r2SCAN+rVV10 shifted to the HSE06 gap gives BaMn₂Se₃ in Cmcm, orthorhombic a calculated blueshift of the absorption onset from the bandgap of 0.34 eV, a photon energy hν at the 10 per micron onset of direct absorption of 3.16 eV, a direct-transition absorption coefficient α(589 nm) of 0.00 per μm and an ideal PCE at 0.5 μm absorber thickness (direct transitions only) of 11.7 %.

r2SCAN, at 300 K with vibrations predicts that chalcopyrite MgSnP₂ has a vibrationally corrected r²SCAN volume at 300 K of 25.18 Å3/atom.

HSE06+BSE predicts that α-Mg₂C₃ (+2% biaxial strain parallel to (001)) has a binding energy of the first direct exciton of 0.629 eV.

DFT-r2SCAN gives BiMgTaO₅ in Pbca, orthorhombic an effective mass of holes in the b direction of 1.6 m_0, an a-axis hole mass m_h,a of 2.2 m_0 and a c-axis hole effective mass of 3.8 m_0.

DFT-r2SCAN predicts that SrTiTeO₆ in P312, trigonal (remark: signs depend on the cell's orientation) has a second-order nonlinear coefficient d22 of 3.62 pm/V.

PET-MAD-S 1.6 (machine-learned potential) predicts that Ta2HfAsP2 in Amm2 has a frequency of the lowest Γ-point optical mode (negative values denote imaginary frequencies) of 119.0 cm-1.

DFT-r2SCAN predicts that Ta₃Mn₈Zn in P3m1, trigonal has a fractional change in magnetic moment per fractional change in volume of 2.31 and a bulk modulus (K) of 99.6 GPa.

r2SCAN+U and HSE06 gives Fe₄O(PO₄)₂ in P2₁/c, monoclinic a maximum polar-mode LO frequency ω_LO of 1171 cm-1.

r2SCAN+SOC predicts that Ca4Al6O12S in I-43m has a band gap E_g including spin-orbit coupling (r2SCAN) of 4.23 eV.

DFT-r2SCAN predicts that Ta₂WMn in Pmma, orthorhombic has a lattice parameter along the a axis of 4.465 angstrom, a unit-cell edge length b of 3.143 angstrom, a cell parameter along the c axis of 8.870 angstrom, a D_calc of 16.02 g/cm3, a mean nearest-neighbour distance of 2.660 angstrom and a mean separation ⟨d⟩ between tungsten and its 14 closest neighbors of 2.933 angstrom.

DFT-r2SCAN gives Sr2AgAu6Al in C2/m a D(E_F) with spin-orbit interaction of 0.34 per eV per atom.

r2SCAN+rVV10 predicts that C₁₀H₁₀F₂N₆O₆ in P2₁/c, monoclinic has an energy separation ΔE to the next valence band of 0.00 eV.

DFT-r2SCAN predicts that VW2Si6 in C222 has a V 3d electron count per atom (filled states) of 4.3, an E_F-referenced center of mass of the occupied V 3d partial DOS of -2.17 eV, a W 5d electron count per atom (filled states) of 5.5, an E_F-referenced center of mass of the occupied W 5d partial DOS of -3.56 eV, a Si 3p electron count per atom (filled states) of 2.7 and an E_F-referenced center of mass of the occupied Si 3p partial DOS of -5.30 eV.

DFT-r2SCAN gives Ni₅SnAs in P4/mmm, tetragonal (remark: metallic, and in good metals electrons carry most of the heat) a ratio of bulk to shear moduli (K/G) of 3.27, a compressional wave velocity of 5.28 km s⁻¹, a shear sound velocity of 2.46 km s⁻¹, an average elastic wave velocity v_m of 2.77 km s⁻¹, a Θ_D of 353 K and a theoretical minimum κ_L of 1.0 W/m·K.

BEEF-vdW gives Al substituting for In (site 3 of 3) in In3Ga3P2Sb4 in Cm (1 in 9) a density of states within about 0.4 eV of the Fermi energy of 0.108 states/eV per atom.

DFT-r2SCAN predicts that Ca₂MgWO₆ in P2₁/c, monoclinic has a Ca RMS displacement per axis at 298 K of 0.084 angstrom, a Mg RMS displacement per axis at 298 K of 0.069 angstrom, a W RMS displacement per axis at 298 K of 0.055 angstrom and an O RMS displacement per axis at 298 K of 0.080 angstrom.